Computed values

When O8 Sc2 V3 (space group C2/m) is calculated with PBEsol, the volume of the conventional unit cell is 275.6 Å³ and the number of atoms in the cell is 26.

We ran r2SCAN on Ag1 Au1 C2 Ir2 Y4 (space group I4/mmm) and found that its volume of the conventional unit cell (Z = 2) is 386.2 Å³ and its volume per atom is 19.31 Å³.

When Al1 N4 P1 Zn2 (space group I-4) is calculated with r2SCAN, the volume of the conventional unit cell (Z = 2) is 165.8 Å³ and the volume per atom is 10.36 Å³.

We ran r2SCAN on L21 TiFe2Al and found that its volume of the conventional unit cell is 194.2 Å³ and its number of atoms in the cell is 16.